Calculated properties

| Formula | Symmetry | System | Theory | Computed band gap [eV] |
|---|---|---|---|---|
| HfZrO4 | P-4m2, tetragonal | +1.5% shear, axes [001] and [110] | SCAN0 | 7.10 |
| Ag4CaAs2 | R-3m, rhombohedral | cell parameters taken from Ag4CaSb2 | LDA | 0.00 |